Crystal	Space group	Theory	Result
Ni₄PdPt	C2/m, No. 12	r2SCAN	unit cell volume 146.8 Å³; number of formula units Z 2; volume per atom 12.23 Å³
SrRhIrP₂	P3₂21, No. 154	r2SCAN	unit cell volume (15 atoms) 277.3 Å³
Li₃Zr₂Ir₄Te₁₂	P2/m, No. 10	r2SCAN+D4	unit cell volume (Z = 1) 530.9 Å³
LiNiSn₂	Fm3̄m, No. 225	r2SCAN+rVV10	unit cell volume (Z = 4) 273.8 Å³
TiAgCu₂	Pmm2, No. 25	r2SCAN	unit cell volume 114.2 Å³; number of atoms in the cell 8
lanthanum gallate	Pm3̄m, No. 221	PET-OMat-S (machine-learned potential)	unit cell volume (5 atoms) 60.05 Å³
RaHfN₂	P4/nmm, No. 129	r2SCAN	unit cell volume (8 atoms) 149.9 Å³; volume per atom 18.74 Å³
Mg6Hf2ZrIn3	C2/m	r2SCAN	unit cell volume (24 atoms) 507.4 Å³
Hf₂SnSiO₈	Cmm2, No. 35	r2SCAN	unit cell volume 266.2 Å³; number of formula units Z 2
Ti₅Rh₃	P4/mmm, No. 123	vdW-DF2	unit cell volume 129.8 Å³; number of formula units Z 1
C2H8IN	C2/m	r2SCAN+D3(BJ)	unit cell volume (48 atoms) 536.9 Å³
Co₂HfIn	Fm3̄m, No. 225	r2SCAN	unit cell volume 244.2 Å³; number of formula units Z 4
Ti6AlInN2	Fm-3m	vdW-DF-cx	unit cell volume (40 atoms) 563.4 Å³
V₃Se	Pm3̄n, No. 223	HSE03	unit cell volume (8 atoms) 101.6 Å³
In₂Al₅As₄Sb₃	R3m, No. 160	LC-ωPBE	unit cell volume (hexagonal axes) 1088 Å³; number of formula units Z 3
semseyite (Pb₉Sb₈S₂₁)	-	r2SCAN	unit cell volume (152 atoms) 4091 Å³
CaPd₂P₂	I4/mmm, No. 139	PET-OMat-S (machine-learned potential)	unit cell volume 169.8 Å³; number of formula units Z 2
MgSc₃Ru₂	P4/mmm, No. 123	HSE06	unit cell volume (6 atoms) 113.5 Å³
Li2Sr4Mn3P6	Cmcm	PBE	unit cell volume 1273 Å³; number of atoms in the cell 60
Ti₄Ga	I4/m, No. 87	PBE	unit cell volume 166.6 Å³; number of formula units Z 2; volume per atom 16.66 Å³
BaIrAgGa₂	P4/mmm, No. 123	r2SCAN	unit cell volume 121.5 Å³; number of formula units Z 1
Sc₂Pt₅In₄	P3̄m1, No. 164	r2SCAN	unit cell volume (Z = 1) 207.8 Å³
InAl₂Sb₂As	P3m1, No. 156	r2SCAN	unit cell volume 173.9 Å³; number of formula units Z 1; volume per atom 28.98 Å³
Hf₅Ru₄Ni	P4/mmm, No. 123	r2SCAN+rVV10	unit cell volume (Z = 1) 164.9 Å³
MgZrRhIn	F4̄3m, No. 216	LDA+SOC	unit cell volume 273.5 Å³; number of formula units Z 4
Sc₂In₂P₃F₃	C2, No. 5	r2SCAN	unit cell volume (20 atoms) 407.1 Å³
MnP-type nickel germanide	-	HSE06	unit cell volume 105.4 Å³; number of formula units Z 4; volume per atom 13.18 Å³
CoFe	P6̄m2, No. 187	PBEsol	unit cell volume 19.64 Å³; number of atoms in the cell 2; volume per atom 9.819 Å³
wurtzite gallium arsenide	-	SOGGA	unit cell volume (4 atoms) 89.76 Å³
Nd3Ni13B2	P6/mmm	optB88-vdW	unit cell volume 239.4 Å³; number of formula units Z 1
BAlAsSb	R3m, No. 160	PBE+D3(BJ)	unit cell volume (hexagonal axes, Z = 3) 245.7 Å³; volume per atom 20.47 Å³
BaCoIn₃	Pm3̄m, No. 221	r2SCAN	unit cell volume (Z = 1) 127.7 Å³